{"compound": "CdZn3Te4", "space_group": "R3m", "system": "+1.5% uniaxial strain along [11-20]", "method": "DFT-HSE06", "calculated smallest direct gap [eV]": 1.875}
{"compound": "SnPb2BaBr8", "space_group": "No. 10", "method": "r2SCAN shifted to the HSE06 gap+SOC", "calculated onset above band gap [eV]": 0.29, "onset of direct absorption at 10 per μm [eV]": 3.22, "direct absorption at 589 nm [per μm]": 0.00, "efficiency of an ideal solar cell 0.5 μm thick by direct absorption [%]": 7.4}
{"compound": "PdNi2Sc4", "space_group": "No. 166", "method": "DFT-r2SCAN", "bulk modulus [GPa]": 94}
{"compound": "K2CaThF8", "space_group": "I-4m2", "method": "DFT-r2SCAN", "electron mass (in the ab plane) [m_e]": 8.3, "electron mass (along c) [m_e]": 13}
{"compound": "Sb2Ga2SSe5", "space_group": "No. 164", "system": "under uniaxial strain of +1% in the [11-20] direction, other dimensions fixed", "method": "r2SCAN+D3(BJ)", "mean distance to the nearest neighbour [Å]": 2.667, "shortest distance from Sb to its first shell of neighbours [Å]": 2.741, "longest distance from Sb to its first shell of neighbours [Å]": 2.870}
{"compound": "TiZr2MnS6", "space_group": "No. 146", "method": "DFT-r2SCAN", "log moment slope with log volume": 0.61, "hydrostatic bulk modulus [GPa]": 81.2}
{"compound": "AgS2", "space_group": "No. 9", "method": "DFT-r2SCAN", "electron mass (at 10° from a) [m_e]": 0.38, "electron mass (along b) [m_e]": 0.48, "electron mass (at 10° from the normal to the ab plane) [m_e]": 1.3}
{"compound": "Fm-3m Au(100) on C2/c Li3TaO4(010)", "method": "r2SCAN+rVV10", "remark": "this method failed a lab check: work of separation", "work of separation [J/m²]": 0.740}
{"compound": "SrBiMnSbO6", "space_group": "Pc", "method": "r2SCAN+U", "electron mass (at 11° from c) [m_e]": 0.53, "electron mass (at 11° from the normal to the bc plane) [m_e]": 1.5, "electron mass (along b) [m_e]": 6.0}
{"compound": "Sn2PtIr", "space_group": "No. 164", "method": "DFT-r2SCAN", "width of hyperbolic range [eV]": 0.00, "mean interband ε2 from 800 to 2500 nm": 11}
{"compound": "monoclinic HfO2", "system": "hafnium-site silicon complexed with hafnium-site titanium", "method": "PBE0", "transition level above valence band (+1/0) [eV]": 1.19, "transition level above valence band (0/-1) [eV]": 4.06, "transition level above valence band (-1/-2) [eV]": 5.27}
{"compound": "NiCs2O2", "space_group": "No. 139", "method": "DFT-HSE06", "sizes of the largest moments within atomic spheres (Ni) [μB]": 1.41, "sizes of the largest moments within atomic spheres (O) [μB]": 0.26}